DFT results

Q: What does RPBE give for a (0 0 1) slab of Ba3Nb2O7 (I4/mmm, no. 139)?
A: The energy of hydrogen adsorption with the revised Perdew–Burke–Ernzerhof (RPBE) functional is 0.01 eV.

Q: What does RPBE give for a (0001) slab of Nb3Fe8Pt (R3m, no. 160)?
A: The energy of hydrogen adsorption with the revised Perdew–Burke–Ernzerhof (RPBE) functional is -0.65 eV.

Task: estimate the RPBE result for a (10-119) slab of Pr9In2As8 (R-3m, no. 166).
Answer: energy of hydrogen adsorption with the revised Perdew–Burke–Ernzerhof (RPBE) functional -0.08 eV

Task: estimate the RPBE result for the (0001) surface of D019 MgCd3 (P63/mmc) (remark: relaxed again to a volume 10% larger than its try's).
Answer: energy of hydrogen adsorption with the revised Perdew–Burke–Ernzerhof (RPBE) functional 0.48 eV, energy of oxygen adsorption with the revised Perdew–Burke–Ernzerhof (RPBE) functional 0.07 eV and ΔE_H* − ΔE_O* (RPBE) 0.41 eV

Task: estimate the RPBE result for a (01-11) slab of NiCuZn2Sb (P3m1, no. 156) (remark: relaxed again to a volume 9% larger than its try's).
Answer: energy of hydrogen adsorption with the revised Perdew–Burke–Ernzerhof (RPBE) functional 0.13 eV

Q: What does RPBE give for the (001) surface of VSiAs (P4/nmm) (slab: large)?
A: The energy of hydrogen adsorption with the revised Perdew–Burke–Ernzerhof (RPBE) functional is 0.13 eV, the energy of sulfur adsorption with the revised Perdew–Burke–Ernzerhof (RPBE) functional is 0.24 eV and the ΔE_H* − ΔE_S* (RPBE) is -0.11 eV.